Calculated properties

crystal & space group & method & remark & result \\
\hline
MnNi6 & R-3m & MACE-MPA-0 (machine-learned potential) & - & unit cell volume (hexagonal axes, Z = 3) 232.0 Å³ \\
Al2MgO4 spinel & Fd-3m & DFT-r2SCAN & - & unit cell volume 527.1 Å³; number of formula units Z 8 \\
ThBa2O4 & Pbam & DFT-PBEsol & - & unit cell volume (Z = 2) 262.6 Å³; volume per atom 18.76 Å³ \\
CGe2Si5 & Pmm2 & DFT-PBEsol & - & unit cell volume (Z = 1) 141.9 Å³ \\
HfZr2NbO8 & P-4m2 & DFT-PBEsol & - & unit cell volume (Z = 1) 129.8 Å³; volume per atom 10.81 Å³ \\
Co2La2GeSi & P4mm & MACE-MPA-0 (machine-learned potential) & - & unit cell volume 121.9 Å³; number of formula units Z 1 \\
ScRbSbH & P3m1 & DFT (LDA) & doubtful: it relaxed to a cell whose proportions differ from the given one's by over 8% & unit cell volume (Z = 1) 113.3 Å³ \\
Tl4PbI6 & Pbam & r2SCAN+rVV10 & - & unit cell volume (22 atoms) 855.1 Å³ \\
GaNbF3 & Pm-3m & PET-MAD-S 1.6 (machine-learned potential) & - & unit cell volume 77.23 Å³; number of formula units Z 1 \\
Ta4SeS7 & R3m & SCAN+rVV10 & - & unit cell volume (hexagonal axes) 725.7 Å³; number of formula units Z 3; volume per atom 20.16 Å³ \\
Cu7Na6O14 & C2/m & DFT-r2SCAN & - & unit cell volume 638.8 Å³; number of formula units Z 2; volume per atom 11.83 Å³ \\
InB4P5 & R3m & HISS & - & unit cell volume (hexagonal axes, 30 atoms) 413.9 Å³ \\
AuTa & P4/nmm & PET-OMat-S (machine-learned potential) & - & unit cell volume 71.44 Å³; number of atoms in the cell 4 \\
SnGe2SiO8 & C2/m & DFT-PBEsol & - & unit cell volume 231.4 Å³; number of formula units Z 2 \\
SnBa2O4 & Pbam & DFT-r2SCAN & - & unit cell volume 236.0 Å³; number of formula units Z 2 \\
Mg2STe & R3m & DFT-r2SCAN & - & unit cell volume (hexagonal axes) 333.1 Å³; number of formula units Z 3 \\